Computed values

Within r²SCAN, orthorhombic MgPd$_5$Au$_2$ (#55) is found to have an ω$_p$ of 4.20 eV, an rms Fermi velocity ⟨v_F²⟩^(1/2) of 3.97 ×10⁵ m/s, a ρ$_0$ × λ of 13.5 ×10⁻¹⁶ Ω m², a lowest Drude plasma frequency of 4.08 eV, a maximum plasma frequency of 4.41 eV and an electrical resistivity times electron mean free path (ρ·λ) for transport along the best axis of 11.7 ×10⁻¹⁶ Ω m². Within r²SCAN, monoclinic Sc$_4$RuAl (#15) is found to have an ω$_p$ of 2.11 eV, an rms Fermi velocity ⟨v_F²⟩^(1/2) of 1.97 ×10⁵ m/s, a ρ$_0$ × λ of 23.5 ×10⁻¹⁶ Ω m², a lowest Drude plasma frequency of 1.98 eV, a maximum plasma frequency of 2.29 eV and an electrical resistivity times electron mean free path (ρ·λ) for transport along the best axis of 20.7 ×10⁻¹⁶ Ω m². tetragonal HfPd$_5$Zn (#123) was studied in r²SCAN, where its ω$_p$ equals 4.55 eV, its rms Fermi velocity ⟨v_F²⟩^(1/2) equals 6.16 ×10⁵ m/s, its ρ$_0$ × λ equals 15.2 ×10⁻¹⁶ Ω m², its lowest Drude plasma frequency equals 4.55 eV, its maximum plasma frequency equals 4.56 eV and its electrical resistivity times electron mean free path (ρ·λ) for transport along the best axis equals 15.1 ×10⁻¹⁶ Ω m². Within r²SCAN, tetragonal Mg$_2$ZrAu$_3$ (#123) is found to have an ω$_p$ of 5.44 eV, an rms Fermi velocity ⟨v_F²⟩^(1/2) of 6.94 ×10⁵ m/s, a ρ$_0$ × λ of 12.3 ×10⁻¹⁶ Ω m², a lowest Drude plasma frequency of 3.44 eV, a maximum plasma frequency of 6.20 eV and an electrical resistivity times electron mean free path (ρ·λ) for transport along the best axis of 9.66 ×10⁻¹⁶ Ω m².